First-principles data

1. Ag$_{3}$I$_{2}$Na$_{3}$O$_{2}$ (space group P-4m2): MACE-MPA-0 (machine-learned potential) volume of the unit cell 205.3 Å³, number of atoms in the cell 10
2. InIrO$_{4}$ (space group P2/c): r²SCAN+rVV10 volume of the unit cell (12 atoms) 139.9 Å³, volume per atom 11.66 Å³
3. spinel CdCr$_{2}$S$_{4}$ (space group Fd-3m): r²SCAN+rVV10 volume of the unit cell (56 atoms) 1075 Å³
4. CaPd4In2Sn (space group R-3m): r²SCAN volume of the unit cell (hexagonal axes) 442.8 Å³, number of atoms in the cell 24
5. wurtz-stannite AgCd$_{2}$GaS$_{4}$: r²SCAN volume of the unit cell (16 atoms) 375.5 Å³
6. AlH$_{4}$O$_{4}$Rb (space group I-4): r²SCAN+rVV10 volume of the unit cell 235.4 Å³, number of formula units Z 2
7. At$_{3}$CsKRb (space group C2/m): HSE volume of the unit cell 1342 Å³, number of formula units Z 4
8. Ag3Al (space group P63/mmc): MS0 volume of the unit cell (Z = 2) 130.2 Å³
9. AsGe$_{3}$KS$_{5}$ (space group P1): r²SCAN+rVV10 volume of the unit cell 242.9 Å³, number of formula units Z 1, volume per atom 24.29 Å³
10. PdV$_{5}$ (space group Cmmm): r²SCAN+rVV10 volume of the unit cell (Z = 2) 159.8 Å³
11. AsCu$_{4}$La$_{2}$P$_{3}$ (space group P-4m2): r²SCAN volume of the unit cell 171.7 Å³, number of atoms in the cell 10
12. HfZr3Mo2Si4 (space group Amm2): PET-OMAD-S (machine-learned potential) volume of the unit cell (20 atoms) 332.2 Å³
13. SiSn (space group C2/m): GFN1-xTB (tight binding) volume of the unit cell 430.6 Å³, number of formula units Z 8
14. GaHf$_{2}$Ni$_{4}$Zn (space group P-3m1): PET-OMat-S (machine-learned potential) volume of the unit cell (Z = 1) 115.0 Å³
15. Mg$_{7}$NiO$_{8}$ (space group P4/mmm): r²SCAN volume of the unit cell (16 atoms) 148.2 Å³
16. H$_{4}$Li$_{2}$NNaO$_{8}$S$_{2}$ (space group C2): r²SCAN volume of the unit cell (108 atoms) 1131 Å³
17. 4H-S$_{2}$Sn (space group P6$_{3}$mc): PBE+D3(BJ) volume of the unit cell (6 atoms) 134.9 Å³
18. LiAg4Zn4 (space group I4/mmm): HSE03 volume of the unit cell (Z = 2) 286.6 Å³, volume per atom 15.92 Å³
19. ZrTaCN (space group R3m): GGA-PBE volume of the unit cell (hexagonal axes, Z = 3) 140.9 Å³
20. Tl2RbAsF6 (space group Fm-3m): PET-MAD-S 1.6 (machine-learned potential) volume of the unit cell (40 atoms) 800.1 Å³, volume per atom 20.00 Å³
21. BiRb$_{2}$S$_{4}$Y (space group P2/m): r²SCAN+rVV10 volume of the unit cell (Z = 1) 221.4 Å³, volume per atom 27.67 Å³
22. InNbO4 (space group P2/c): r²SCAN volume of the unit cell (12 atoms) 145.1 Å³, volume per atom 12.09 Å³
23. AlFe$_{2}$Hf$_{2}$InIrRh (space group I2$_{1}$2$_{1}$2$_{1}$): N12 volume of the unit cell 475.4 Å³, number of formula units Z 4, volume per atom 14.86 Å³
24. Ba$_{2}$BiPd (space group Fm-3m): r²SCAN+rVV10 volume of the unit cell 546.4 Å³, number of atoms in the cell 16